{"formula": "ordered Cd0.75Hg0.25Te", "sg": "Pm, #6", "xc": "SevenNet-0 (machine-learned potential)", "unit cell volume (8 atoms) [Å³]": 292.6}
{"formula": "CoFe2Ni2", "sg": "I4/mmm, #139", "xc": "PBE", "unit cell volume [Å³]": 113.9, "number of atoms in the cell": 10}
{"formula": "AuAg", "sg": "R-3m", "xc": "PBE", "unit cell volume (hexagonal axes, Z = 3) [Å³]": 107.7, "volume per atom [Å³]": 17.95}
{"formula": "InN6Sc2Y3", "sg": "P3m1, #156", "xc": "PBEsol", "unit cell volume (12 atoms) [Å³]": 155.3, "volume per atom [Å³]": 12.95}